DFT results

monoclinic double perovskite Sr2ScNbO6 by r2SCAN → magnitude of the Sc quadrupole coupling constant 1.79 MHz, position of the highest-frequency peak in the scandium NQR spectrum 0.369 MHz, V_zz(Nb) 0.80 ×10²¹ V/m², asymmetry parameter η of the Nb EFG tensor 0.63, magnitude of the Nb quadrupole coupling constant 6.21 MHz, position of the highest-frequency peak in the niobium NQR spectrum 1.00 MHz
Hf2MnCoIr2Al2 [P-4m2] by r2SCAN → magnitude of the Mn quadrupole coupling constant 2.53 MHz, position of the highest-frequency peak in the manganese NQR spectrum 0.760 MHz, asymmetry parameter η of the Co EFG tensor 0.00
CaCuGe3 [C2/m] by r2SCAN → magnitude of the Cu quadrupole coupling constant 13.9 MHz, position of the highest-frequency peak in the copper NQR spectrum 7.02 MHz
Al(SeH)Se [Pma2] by r2SCAN+rVV10 → magnitude of the H quadrupole coupling constant 0.083 MHz, position of the highest-frequency peak in the hydrogen NQR spectrum 0.063 MHz
Rb2LiNbTe4 [Fddd] by r2SCAN+rVV10 → magnitude of the Li quadrupole coupling constant 0.059 MHz, position of the highest-frequency peak in the lithium NQR spectrum 0.030 MHz, V_zz(Nb) 1.81 ×10²¹ V/m², asymmetry parameter η of the Nb EFG tensor 0.85, magnitude of the Nb quadrupole coupling constant 14.0 MHz, position of the highest-frequency peak in the niobium NQR spectrum 2.19 MHz
C20H22N2NiO10S2 [P-1] by r2SCAN+rVV10 → magnitude of the Ni quadrupole coupling constant 27.3 MHz, position of the highest-frequency peak in the nickel NQR spectrum 14.3 MHz, V_zz(S) -1.44 ×10²¹ V/m², asymmetry parameter η of the S EFG tensor 0.74, magnitude of the S quadrupole coupling constant 2.41 MHz, position of the highest-frequency peak in the sulfur NQR spectrum 1.31 MHz
PuTc2Ge2C [P4/mmm] by r2SCAN → magnitude of the Ge quadrupole coupling constant 23.6 MHz, position of the highest-frequency peak in the germanium NQR spectrum 3.93 MHz, V_zz(C) 2.60 ×10²¹ V/m², asymmetry parameter η of the C EFG tensor 0.00
Sc2Ni6Ga [C2/m] by r2SCAN → magnitude of the Ga quadrupole coupling constant 31.5 MHz, position of the highest-frequency peak in the gallium NQR spectrum 15.8 MHz